{"compound": "Ga2Al5As2Sb5", "space_group": "R3m", "system": "neutral aluminum-on-antimony antisite defect (site 2 of 5), 42-atom cell", "method": "DFT-r2SCAN", "average outward movement of the atoms coordinating the defect site [angstrom]": -0.066, "largest displacement of a host atom [angstrom]": 0.104}
{"compound": "LiRuCl6", "space_group": "C2/m", "method": "r²SCAN+rVV10", "convex hull distance ΔE_hull [meV per atom]": 25, "cohesive energy [eV atom⁻¹]": 3.06, "density ρ [g cm⁻³]": 2.96}